First-principles data

FeRhCo$_2$ (space group I$\bar{4}$m2, no. 119)
functional: DFT-PBEsol
conventional cell volume (8 atoms): 91.97 Å³

Mg11Mo12O48 (space group P-1)
functional: r2SCAN+U
conventional cell volume (Z = 1): 949.3 Å³
volume per atom: 13.37 Å³

Sc2Ru5Si3 (space group Cmc21)
functional: DFT-r2SCAN
conventional cell volume (40 atoms): 584.4 Å³
volume per atom: 14.61 Å³

tin(II) fluoride (space group Fm$\bar{3}$m, no. 225)
functional: DFT-PBE
conventional cell volume (Z = 4): 204.2 Å³
volume per atom: 17.01 Å³

LiCu$_{15}$Zn$_8$Sn$_8$OTe$_7$Se$_{24}$ (space group P1, no. 1)
functional: HSEsol
conventional cell volume: 1518 Å³
number of atoms in the cell: 64

Eu$_3$Zn$_6$AsP$_5$ (space group P31m, no. 157)
functional: DFT-PBEsol
conventional cell volume: 286.9 Å³
number of atoms in the cell: 15

Hf$_2$O (space group P$\bar{3}$m1, no. 164)
functional: DFT-PBEsol
conventional cell volume (3 atoms): 44.98 Å³
volume per atom: 14.99 Å³

LaFeGe$_3$ (space group I4mm, no. 107)
functional: DFT-r2SCAN
conventional cell volume (10 atoms): 192.7 Å³

ordered Sr$_{1.25}$Ca$_{0.75}$Si (space group Pm, no. 6)
functional: LAK
conventional cell volume: 373.1 Å³
number of atoms in the cell: 12

Na$_2$HOBr (space group P2$_1$/m, no. 11)
functional: MACE-MPA-0+D3(BJ) (machine-learned potential)
conventional cell volume (Z = 2): 163.3 Å³

Lu$_2$BiSbO$_8$ (space group C2, no. 5)
functional: BEEF-vdW
conventional cell volume (24 atoms): 310.8 Å³

SrCaPdNiAs4 (space group P1)
functional: MACE-MPA-0 (machine-learned potential)
conventional cell volume: 331.5 Å³
number of formula units Z: 2

MnFeSi$_4$ (space group P4/mmm, no. 123)
functional: PET-OMat-S (machine-learned potential)
conventional cell volume (6 atoms): 76.59 Å³

rock-salt CaO (space group Fm-3m)
functional: rigid-ion Morse (force field)
conventional cell volume: 108.9 Å³
number of formula units Z: 4

Sr$_2$AlFeO$_6$ (space group Fm$\bar{3}$m, no. 225)
functional: PET-OMat-S (machine-learned potential)
remark: not the ground state
conventional cell volume (Z = 4): 463.6 Å³
volume per atom: 11.59 Å³

Cu$_4$OS (space group P$\bar{4}$3m, no. 215)
functional: DFT-PBEsol
conventional cell volume (6 atoms): 92.91 Å³

InBAlN$_3$ (space group Cm, no. 8)
functional: PET-OMAD-S (machine-learned potential)
conventional cell volume (Z = 4): 255.1 Å³

SnGeSb4Te8 (space group Cm)
functional: SevenNet-0 (machine-learned potential)
conventional cell volume (28 atoms): 995.7 Å³

Cd$_3$ZnS$_3$Te (space group Amm2, no. 38)
functional: DFT-r2SCAN
conventional cell volume: 345.1 Å³
number of atoms in the cell: 16

Pd$_2$PbGe (space group Pmn2$_1$, no. 31)
functional: PET-OMat-S (machine-learned potential)
conventional cell volume: 154.4 Å³
number of formula units Z: 2
volume per atom: 19.30 Å³

Sn$_2$OH$_2$ (space group C2/m, no. 12)
functional: rVV10
conventional cell volume: 341.7 Å³
number of formula units Z: 4
volume per atom: 17.09 Å³

Sc$_3$Cu$_3$Se$_4$S$_2$ (space group Cm, no. 8)
functional: MACE-MPA-0 (machine-learned potential)
conventional cell volume (24 atoms): 488.2 Å³

Sc$_2$SbS (space group Pmmn, no. 59)
functional: DFT-r2SCAN
conventional cell volume: 175.3 Å³
number of formula units Z: 2
volume per atom: 21.91 Å³

W4SSe7 (space group Cm)
functional: GFN1-xTB (tight binding)
conventional cell volume: 446.2 Å³
number of atoms in the cell: 24
volume per atom: 18.59 Å³

Hf$_5$Pt$_2$Cu$_3$In$_3$Sn$_2$ (space group R3m, no. 160)
functional: r2SCAN+rVV10
conventional cell volume (hexagonal axes): 902.2 Å³
number of atoms in the cell: 45
volume per atom: 20.05 Å³

α-beryllium sulphate
functional: DFT-r2SCAN
conventional cell volume (Z = 2): 140.3 Å³

Zr$_2$PdSi$_2$ (space group C2/m, no. 12)
functional: HSE12
conventional cell volume (Z = 2): 168.2 Å³

NiAl$_2$ (space group C2/m, no. 12)
functional: PET-MAD-S 1.6 (machine-learned potential)
conventional cell volume: 159.7 Å³
number of formula units Z: 4

Co$_5$NiAl$_6$ (space group P2/m, no. 10)
functional: MACE-MPA-0 (machine-learned potential)
conventional cell volume: 139.9 Å³
number of atoms in the cell: 12

hexagonal close-packed magnesium metal
functional: DFT-r2SCAN
conventional cell volume (2 atoms): 45.16 Å³

Li$_2$Mg$_3$SnTe$_2$ (space group R$\bar{3}$m, no. 166)
functional: DFT-r2SCAN
conventional cell volume (hexagonal axes): 602.6 Å³
number of atoms in the cell: 24

Ca$_3$Au$_2$Zn$_2$Sb$_4$ (space group P$\bar{3}$m1, no. 164)
functional: SG4
conventional cell volume: 272.7 Å³
number of atoms in the cell: 11
volume per atom: 24.79 Å³